DFT results

Zn8Al (space group #139) by r²SCAN → mean Bader charge (Zn) -0.07 e, mean Bader charge (Al) 0.54 e
Cs3UPu2Se6 (space group #12) by r2SCAN+rVV10 → mean Bader charge (Cs) 0.77 e, mean Bader charge (U) 1.89 e, mean Bader charge (Pu) 1.71 e, mean Bader charge (Se) -1.27 e
TiPd2Cu (space group #123) by r²SCAN → mean Bader charge (Ti) 1.56 e, mean Bader charge (Pd) -0.80 e, mean Bader charge (Cu) 0.04 e
TaNiB2 (space group #62) by r²SCAN → mean Bader charge (Ta) 1.65 e, mean Bader charge (Ni) -0.19 e, mean Bader charge (B) -0.73 e
Mg4Rh2In3 (space group #12) by r²SCAN → mean Bader charge (Mg) 1.52 e, mean Bader charge (Rh) -2.06 e, mean Bader charge (In) -0.65 e
AgPd2Te2 (space group #12) by r²SCAN → mean Bader charge (Ag) 0.19 e, mean Bader charge (Pd) -0.17 e, mean Bader charge (Te) 0.07 e
YAu2Sb (space group #160) by r²SCAN → mean Bader charge (Y) 1.83 e, mean Bader charge (Au) -0.80 e, mean Bader charge (Sb) -0.23 e
ScAgZnIn (space group F-43m) by r²SCAN → mean Bader charge (Sc) 1.47 e, mean Bader charge (Ag) -0.88 e, mean Bader charge (Zn) -0.50 e, mean Bader charge (In) -0.08 e
La2Au3Zn4In (space group #115) by r²SCAN → mean Bader charge (La) 1.63 e, mean Bader charge (Au) -1.20 e, mean Bader charge (Zn) 0.08 e, mean Bader charge (In) 0.00 e
Cu5P (space group #65) by r²SCAN → mean Bader charge (Cu) 0.12 e, mean Bader charge (P) -0.62 e
C15H8Cl5NO (space group #2) by r2SCAN+rVV10 → mean Bader charge (C) 0.18 e, mean Bader charge (H) 0.07 e, mean Bader charge (O) -1.16 e, mean Bader charge (N) -1.29 e, mean Bader charge (Cl) -0.17 e
Sr8Bi2Sb3 (space group #65) by r2SCAN+rVV10 → mean Bader charge (Sr) 1.34 e, mean Bader charge (Bi) -2.24 e, mean Bader charge (Sb) -2.07 e
Sr3Au (space group P4/mmm) by r²SCAN → mean Bader charge (Sr) 0.62 e, mean Bader charge (Au) -1.86 e
C10H20O2Si (space group #2) by r2SCAN+rVV10 → mean Bader charge (H) 0.06 e, mean Bader charge (Si) 3.12 e, mean Bader charge (C) -0.14 e, mean Bader charge (O) -1.48 e
AgVTeO5 (space group #14) by r²SCAN → mean Bader charge (Ag) 0.79 e, mean Bader charge (V) 2.23 e, mean Bader charge (Te) 2.46 e, mean Bader charge (O) -1.10 e
LiCuV4O12 (space group C2) by r²SCAN → mean Bader charge (Li) 0.92 e, mean Bader charge (Cu) 1.58 e, mean Bader charge (V) 2.29 e, mean Bader charge (O) -0.97 e
Ti6RhZn (space group #200) by r²SCAN → mean Bader charge (Ti) 0.70 e, mean Bader charge (Rh) -2.52 e, mean Bader charge (Zn) -1.66 e
CdBiSb (space group #1) by r2SCAN+rVV10 → mean Bader charge (Cd) 0.17 e, mean Bader charge (Bi) 0.02 e, mean Bader charge (Sb) -0.18 e
Y8CAs3Se3 (space group R-3m) by r2SCAN+rVV10 → mean Bader charge (Y) 1.67 e, mean Bader charge (C) -2.38 e, mean Bader charge (As) -2.03 e, mean Bader charge (Se) -1.62 e
Ti8NiAu3 (space group P4/mmm) by r²SCAN → mean Bader charge (Ni) -1.47 e, mean Bader charge (Au) -1.34 e
TlSbCl6 (space group #15) by r2SCAN+rVV10 → mean Bader charge (Tl) 0.82 e, mean Bader charge (Sb) 2.35 e, mean Bader charge (Cl) -0.53 e
BaSr2MoN4 (space group #31) by r²SCAN → mean Bader charge (Ba) 1.40 e, mean Bader charge (Sr) 1.48 e, mean Bader charge (Mo) 2.16 e, mean Bader charge (N) -1.63 e
LiCaGe (space group Pnma) by r²SCAN → mean Bader charge (Li) 0.84 e, mean Bader charge (Ca) 1.35 e, mean Bader charge (Ge) -2.19 e
Ba5In2Al3Sn (space group #187) by r²SCAN → mean Bader charge (Ba) 1.10 e, mean Bader charge (In) -1.30 e, mean Bader charge (Al) -0.26 e, mean Bader charge (Sn) -2.14 e
CaHf2Pt2 (space group I4/mmm) by r²SCAN → mean Bader charge (Ca) 1.41 e, mean Bader charge (Hf) 1.53 e, mean Bader charge (Pt) -2.23 e
RbTlS4 (space group #1) by r2SCAN+rVV10 → mean Bader charge (Rb) 0.83 e, mean Bader charge (Tl) 0.58 e, mean Bader charge (S) -0.35 e
Tl6MoBr12 (space group #2) by r2SCAN+rVV10 → mean Bader charge (Tl) 0.76 e, mean Bader charge (Mo) 1.60 e, mean Bader charge (Br) -0.51 e
Ni12SnB5 (space group #71) by r²SCAN → mean Bader charge (Ni) 0.05 e, mean Bader charge (Sn) 0.36 e, mean Bader charge (B) -0.19 e
Sc6PtAs2Se3 (space group C2/m) by r²SCAN → mean Bader charge (Sc) 1.66 e, mean Bader charge (Pt) -2.07 e, mean Bader charge (As) -1.78 e, mean Bader charge (Se) -1.43 e
Ba2Zn3Al2 (space group #12) by r²SCAN → mean Bader charge (Ba) 1.05 e, mean Bader charge (Zn) -0.72 e, mean Bader charge (Al) 0.03 e
Mg2CoIrP2 (space group #72) by r²SCAN → mean Bader charge (Mg) 1.63 e, mean Bader charge (Co) -0.02 e, mean Bader charge (Ir) -0.91 e, mean Bader charge (P) -1.17 e
Y12Ni6Ga (space group Im-3) by r²SCAN → mean Bader charge (Y) 1.24 e, mean Bader charge (Ni) -1.84 e, mean Bader charge (Ga) -2.44 e